Computed values

quaternary Heusler TiFeCoAl; MACE-MPA-0 (machine-learned potential); cell volume V (Z = 4) 196.7 Å³